Pm-3m ZrIr3(110) on Pnma SrTa2O6(100) by r²SCAN+rVV10 with HSE06 band edges (remark: this method failed a lab check: a barrier's change between two metals on one substrate) -> n-type barrier height 0.204 eV, p-type barrier height 4.60 eV
RbAlF4 (P4/mbm), (101) surface, ending in half a plane of F over half a plane of F, RbAl, 2 F, 2 F and RbAl, from the bulk band edges by HSE -> valence band maximum below the vacuum level 10.18 eV
MgLi2O2 (#73), (101) surface by r²SCAN -> surface energy σ 1.22 J m⁻²
ZnPdRhHf (#119) by r²SCAN -> optical dielectric constant (real part, 633 nm) 1.6, imaginary part of the relative permittivity at 633 nm 18
FeMn2Ge (#123) by r²SCAN -> ρλ along the worst axis 20.6 ×10⁻¹⁶ Ω m²
Ag(110)/MgGeAs2(110) interface by r²SCAN+rVV10 -> shortest distance across the interface 2.56 Å, interface dipole Δ -0.523 eV
AgNiSr2 (#38) by r²SCAN -> imaginary part of the interband dielectric function at 3 eV 7.2, imaginary part of the interband dielectric function at 5 eV 1.5
Ti2ZrSb3 (#26) by r²SCAN -> site-projected magnetic moment of Zr 0.28 μ_B